Calculated properties

Crystal & Symmetry & Functional & Remark & Result \\
\hline
Y5Co2Pd & I4/mcm, no. 140 & DFT (r2SCAN) & - & volumetric mass density 5.90 g/cm³ \\
CeEu2Si4 & Immm, no. 71 & DFT (r2SCAN) & - & average Bader volume of Ce 21.9 Å3; average Bader volume of Eu 21.6 Å3; average Bader volume of Si 23.3 Å3 \\
Sc5IrZn4 & P4/mmm, no. 123 & DFT (r2SCAN) & - & resistivity × MFP, worst axis 13.8 ×10⁻¹⁶ Ω m² \\
Ca2Pd2Ag3 & C2/m, no. 12 & DFT (r2SCAN) & - & N_3d(E_F) of Ca in states/(eV·Ca atom) 0.29; N_4d(E_F) of Pd in states/(eV·Pd atom) 0.15; N_4d(E_F) of Ag in states/(eV·Ag atom) 0.034 \\
film of chalcopyrite MgGeP2(110) on orthorhombic Ca2Sn(001) & - & r2SCAN+rVV10 with HSE06 band edges & - & valence band offset ΔE_v (positive if lower in Ca2Sn) -1.31 eV; conduction band offset ΔE_c (positive if lower in Ca2Sn) 0.393 eV \\
MgHgS2 & P-4m2 & DFT (r2SCAN) & signs depend on the cell's orientation & linear EO (Pockels) coefficient r51 8.47 pm/V; linear EO (Pockels) coefficient r13 4.35 pm/V \\
La2Co2SnGeC & Cm, no. 8 & DFT (r2SCAN) & - & elastic constant C46 20.4 GPa \\
BaY4Si5O17(010) & P2_1/m, no. 11 & DFT (r2SCAN) & - & surface energy per unit area 1.18 J m⁻² \\
Ca3Cu4Sn4 & Immm, no. 71 & DFT (r2SCAN) & - & formation energy -0.39 eV per atom \\
RbK2Tl3I6 & C2/m, no. 12 & r2SCAN+rVV10 & - & electron mass 20° off the [10−1] direction 1.2 m₀; effective electron mass m*_e (⊥ to that direction) 0.34 m₀ \\
gadolinium pyrogermanate (Gd2Ge2O7) & C2/m, no. 12 & DFT (r2SCAN) & - & net magnetic moment μ 0.00 μB per atom \\
SrAlGe3 & I4mm, no. 107 & DFT (r2SCAN) & - & CIELAB lightness L* 78; a* coordinate in CIELAB color space -5; b* -2; C*_ab 6 \\